Computed values

Al3 Ga28 O48 Tl1 [P1]
functional: r²SCANh
magnetic moment: 0.00 μB/formula unit

Ac1 As1 [Fm-3m]
functional: r²SCAN+rVV10
net moment per formula unit: 0.00 μB